We ran r2SCAN+rVV10 on C16H14Cl2Cu2N2O2 (space group P21/c) and found that its minimum hydrogen–carbon bond distance d_min is 1.08 Å, its minimum carbon–oxygen bond distance d_min is 1.23 Å, its minimum nitrogen–carbon bond distance d_min is 1.34 Å, its minimum nitrogen–copper bond distance d_min is 1.96 Å and its minimum copper–chlorine bond distance d_min is 2.31 Å.
When Br on S's site in HfS3 (space group P21/m) (site 2e at 0.74 0.25 0.45) is calculated with HSE06 (remark: further charges may be stable), the (+1/0) donor level above the valence band is 1.87 eV and the donor ionization energy (+1/0) is 0.10 eV.
We ran r2SCAN on orthorhombic ZrCuAl (space group #44) and found that its electron occupation of the 4d subshell per zirconium atom is 3.1, its centre of gravity of the occupied Zr 4d states with respect to the Fermi energy is -1.83 eV, its electron occupation of the 3d subshell per copper atom is 9.7, its centre of gravity of the occupied Cu 3d states with respect to the Fermi energy is -3.34 eV, its electron occupation of the 3p subshell per aluminum atom is 2.6 and its centre of gravity of the occupied Al 3p states with respect to the Fermi energy is -2.39 eV.
When rhombohedral Sc2CoAlO6 (space group #146) is calculated with SevenNet-l3i5 (machine-learned potential), the C44 is 43.97 GPa, the isotropic Poisson ratio (VRH) is 0.387, the longitudinal sound speed in the polycrystalline material is 7.128 km/s, the shear sound speed (polycrystalline) is 3.056 km/s and the Debye temperature from elastic wave velocities is 468.0 K.